First-principles data

orthorhombic PdPtTi2 (No. 65); PBEsol+DMFT; electronic heat capacity coefficient γ: 14.180 mJ/(mol K²)
tetragonal Co5CuGa4 (No. 123); PBEsol+DMFT; electronic heat capacity coefficient γ: 19.92 mJ/(mol K²)
tetragonal AuMg4Y5 (No. 123); DFT-r2SCAN; energy above hull: 22 meV/atom; cohesive energy: 3.36 eV/atom; states at Fermi level: 0.78 per eV per atom; unenhanced Sommerfeld coefficient: 18.3 mJ/(mol K²); density: 4.61 g/cm³; formation energy with spin-orbit coupling: -0.280 eV/atom
Mg4Ir (I4/m); DFT-r2SCAN; energy above hull: 83 meV/atom; cohesive energy: 3.01 eV/atom; states at Fermi level: 0.35 per eV per atom; unenhanced Sommerfeld coefficient: 4.10 mJ/(mol K²); density: 5.40 g/cm³; formation energy with spin-orbit coupling: -0.204 eV/atom
non-crystalline SiBaMgOxNy (Si:Ba:Mg = 59:28:13, O:N = 57:43); r²SCAN+rVV10 (remark: a learned potential made the glass); vibrational entropy at 300 K: 2.10 k_B per atom; zero-point energy: 88.2 meV/atom
monoclinic Ce2MnRb3S6 (No. 12); r²SCAN+rVV10; energy above hull: 42 meV/atom; cohesive energy: 4.54 eV/atom; states at Fermi level: 0.93 per eV per atom; unenhanced Sommerfeld coefficient: 26.3 mJ/(mol K²); density: 4.00 g/cm³
tetragonal AlGeRe (No. 107); DFT-r2SCAN; isochoric heat capacity (50 K): 11.1 J/(mol K); isochoric heat capacity (100 K): 35.7 J/(mol K); isochoric heat capacity (200 K): 59.4 J/(mol K); isochoric heat capacity (298 K): 66.9 J/(mol K); isochoric heat capacity (600 K): 72.6 J/(mol K); isochoric heat capacity (1000 K): 74.1 J/(mol K)
orthorhombic gadolinium orthogallate (GdGaO3) (No. 62); DFT-r2SCAN; isochoric heat capacity (50 K): 15.0 J/(mol K); isochoric heat capacity (100 K): 40.5 J/(mol K); isochoric heat capacity (200 K): 79.5 J/(mol K); isochoric heat capacity (298 K): 99.0 J/(mol K); isochoric heat capacity (600 K): 117.0 J/(mol K); isochoric heat capacity (1000 K): 122.0 J/(mol K)